Ba2Te7O16 in C2 / HSE06 / formation energy: -1.3 eV per atom
Co1 Ir1 Ru1 W1 in No. 47 / r²SCAN / formation energy: -0.1 eV per atom
Ni3 O5 V1 in No. 166 / r²SCAN+U / formation energy: -1.6 eV per atom
Bi1 Ca2 K3 O6 in No. 12 / r²SCAN / formation energy: -2.1 eV per atom
Ca4 Co1 O14 Si4 Zn1 in No. 81 / r²SCAN+U / formation energy: -3.0 eV per atom
Ba3 O13 V4 in No. 15 / r²SCAN / formation energy: -3.0 eV per atom
CaCdTaN3 in Cc / r²SCANh / formation energy: -1.0 eV per atom
Au3 Ba2 Zn1 in No. 69 / r²SCAN / formation energy: -0.7 eV per atom